Calculated properties

Within DFT-r2SCAN, trigonal Al3O14Si2Sr3Ta (P321, No. 150) (at 600 kelvin) is found to have a heat-carrier mean free path (median) of 5.4 nm, a median group speed of heat-conducting phonon modes of 2.7 km s⁻¹ and a median lifetime of heat-carrying phonons of 2.2 ps. Within DFT-r2SCAN, orthorhombic Al2Ga3Mg (Cmmm, No. 65) is found to have an elastic modulus c11 of 76.7 GPa, an elastic modulus c12 of 54.7 GPa, an elastic modulus c13 of 52.2 GPa, an elastic modulus c22 of 96.6 GPa, an elastic modulus c23 of 50.2 GPa and an elastic modulus c33 of 101 GPa. Within DFT-r2SCAN, tetragonal C3Ni5Y2 (P4/mbm, No. 127) is found to have an absorption cross section per unit volume of a small sphere in water from 400 to 700 nm of 19 μm²/μm³ and an absorption cross section per unit volume of a small sphere in water from 700 to 1350 nm of 6.2 μm²/μm³. Within DFT-r2SCAN, orthorhombic CoZn4Zr (Pmma, No. 51) is found to have an elastic modulus c11 of 133 GPa, an elastic modulus c12 of 109 GPa, an elastic modulus c13 of 96.0 GPa, an elastic modulus c22 of 189 GPa, an elastic modulus c23 of 62.9 GPa and an elastic modulus c33 of 190 GPa. Within DFT-r2SCAN, Ba2Ca7 (P-62m) is found to have a Ba 5p electron count per atom (filled states) of 6.0 and a Ba 5p-band center vs. EF (occupied states) of -14.45 eV. Within DFT-r2SCAN, Co2Ni4Si3 (Pnma) is found to have a magnetization M of 0.0 μB/atom. tetragonal Ag2AlCu (I4/mmm, No. 139) (using the CuAg2In cell parameters) was studied in DFT-HSE06, where its D(E) averaged from about 0.2 eV below to about 0.2 eV above EF equals 0.284 states/eV per atom and its average vF equals 12.77 10⁵ m/s. Within DFT-r2SCAN, orthorhombic AgNZr3 (Cmcm, No. 63) is found to have a real relative permittivity (n² − k²) at 633 nm of -0.51 and an optical dielectric constant (imaginary part, 633 nm) of 22. orthorhombic AgCu3Hf2In4Mg4Zr2 (Cmm2, No. 35) was studied in PET-OMAD-S (machine-learned potential), where its modulus of rigidity (Hill average) equals 27.28 GPa, its E_Hill equals 74.09 GPa, its maximum zone-centre vibrational frequency of the computational cell equals 260.0 cm-1, its mixing energy relative to Mg4Hf4Cu3AgIn4 and Mg4Zr4Cu3AgIn4 in the P-43m structure equals -1.705 meV per atom, its Poisson's ratio (Hill) equals 0.358 and its polycrystalline longitudinal elastic wave velocity vl equals 4.005 km s⁻¹. Within r2SCAN+rVV10, monoclinic I4LiU (C2/m, No. 12) is found to have an area-normalized exfoliation energy of 10.9 meV/Å², an energy of exfoliation of 61 meV per atom, an exfoliation energy for a more favorable stacking order of 11.5 meV/Å² and a monolayer ionization energy of 4.90 eV. InSb-IV (Cmcm, No. 63) was studied in r2SCAN+rVV10, where its average self-force constant of In equals 52 N/m and its average self-force constant of Sb equals 71 N/m. Within DFT-PBEsol, neutral Pd on the Al site in tetragonal AgAlPdPt (P4mm, No. 99) (32-atom host supercell) is found to have a D(E) averaged from about 0.4 eV below to about 0.4 eV above EF of 0.290 states/eV per atom. Within DFT-r2SCAN, melilite-type Ba2MnO7Si2(201) is found to have a surface energy of 0.9 J m-2. Within r2SCAN and r2SCAN+rVV10, triclinic Cu2C4N2H3SCl (P-1, No. 2) is found to have an ε(0) of 10. rhombohedral Be2F8MoRb (R-3, No. 148) was studied in r2SCAN+U, where its magnetization M equals 0.2 μB/atom. trigonal Cl6KNaOs (P312, No. 149) was studied in r2SCAN+rVV10 shifted to the HSE06 gap, where its n∞ equals 1.83, its high-frequency dielectric constant equals 3.34, its n at 589 nm equals 1.94, its birefringence in the long-wavelength limit equals 0.041, its birefringence value (Δn) at λ = 589 nm equals 0.216 and its photon energy at which the direct absorption coefficient reaches 1 μm⁻¹ equals 1.64 eV. Within r2SCAN with HSE06 band edges, an O vacancy in monoclinic O4Rb2W (C2/m, No. 12) (4i site, fractional coordinates 0.17, 0, 0.63, growth regime where this defect forms most readily) is found to have a formation energy with the Fermi level at midgap of 1.15 eV. Within r2SCAN + SOC, electrons in BaSr2AsN (P4/mmm) (remark: The undoped crystal's own electrons and holes change the coefficient by 10 μV/K or more up to 10¹⁸ per cm³ at 300 K, up to 10¹⁹ at 600 K and up to 10²⁰ at 900 K, and the second set's often at heavier doping and lower temperature too. Those values hang on the gap, and on giving electrons and holes the same relaxation time. r2SCAN usually makes a gap too narrow. HSE06 gives these bands a gap of 0.50 eV) is found to have a S at carrier concentration 1e+18 cm⁻³ and T = 900 K of -42 μV K⁻¹, a S at carrier concentration 1e+19 cm⁻³ and T = 900 K of -67 μV K⁻¹ and a S at carrier concentration 1e+20 cm⁻³ and T = 900 K of -144 μV K⁻¹. SrSmCuSe2S (Cmcm) was studied in DFT-r2SCAN (remark: 4f levels left out), where its energy above the convex hull equals 0.0 meV per atom and its D_calc equals 5.67 g cm⁻³. Within WC, rhombohedral As2BaNa4 (R-3m, No. 166) is found to have an orientationally averaged effective hole mass (harmonic average) of 0.599 m0, a modulus of rigidity (Hill average) of 17.56 GPa, an E_Hill of 43.50 GPa, an elastic constant C11 of 59.04 GPa and an elastic constant C12 of 19.16 GPa. Within DFT-r2SCAN, hexagonal Ag3BaGa2 (P6/mmm, No. 191) is found to have a principal EFG component Vzz at the Ga site of -5.65 ×10²¹ V/m², a η of the EFG at Ga of 0.00, a Ga quadrupolar coupling magnitude of 23.4 MHz and a highest nuclear quadrupole resonance frequency of gallium of 11.7 MHz. Within r2SCAN+rVV10, orthorhombic BrClK6O2 (Cmmm, No. 65) is found to have a computed band gap Eg of 1.4 eV. N-type carriers in monoclinic Na3P3O6N3H3·H2O (C2, No. 5) was studied in r2SCAN + SOC, where its maximum power factor divided by relaxation time at 300 K equals 3.0 ×10¹⁰ W/(m K² s), its maximum power factor divided by relaxation time at 600 K equals 8.4 ×10¹⁰ W/(m K² s) and its maximum power factor divided by relaxation time at 900 K equals 15 ×10¹⁰ W/(m K² s). Mg3Cd2HgSe6 (P3m1) was studied in DFT-PBEsol, where its lowest zone-centre optic mode frequency (negative when imaginary) equals 18.23 cm-1. In5NP4 (R3m) (+3% uniaxial strain along [0001]) was studied in DFT-PBEsol, where its E_strain equals 7.430 meV per atom and its uniaxial stress (tension positive) equals 3.468 GPa. monoclinic Cu7N16Ta7TcTi(110) (C2/m, No. 12) was studied in DFT-r2SCAN (remark: perhaps lowered by a distortion), where its surface energy equals 1.4 J m-2. AgAlGeSe4 (I-4) was studied in r2SCAN+rVV10, where its formation energy per atom equals -0.5 eV/atom. monoclinic Au3F18Sb2 (P21/c, No. 14) was studied in r2SCAN+rVV10 (remark: without LO-TO splitting), where its highest phonon wavenumber at q = 0 (without LO–TO splitting) equals 692 cm-1. rhombohedral InMg3Pt3 (R-3m, No. 166) was studied in DFT-r2SCAN, where its real relative permittivity (n² − k²) at 633 nm equals -9.3 and its optical dielectric constant (imaginary part, 633 nm) equals 14. A neutral Te vacancy in rhombohedral CsLaTe2 (R-3m, No. 166) (28-atom host supercell, chemical potentials taken from the elemental phases) was studied in DFT-r2SCAN, where its ΔEf equals 4.4 eV. Within DFT-r2SCAN, orthorhombic As2SSc3 (Immm, No. 71) is found to have an elastic modulus c11 of 179 GPa, an elastic modulus c12 of 34.2 GPa, an elastic modulus c13 of 71.6 GPa, an elastic modulus c22 of 222 GPa, an elastic modulus c23 of 33.5 GPa and an elastic modulus c33 of 179 GPa. Zr4Pd5Sb5 (I-4) was studied in DFT-r2SCAN, where its D_calc equals 7.89 g cm⁻³, its energy relative to the most stable decomposition products equals 11 meV per atom, its atomisation energy per atom equals 4.82 eV/atom and its DOS at EF equals 0.33 per eV per atom.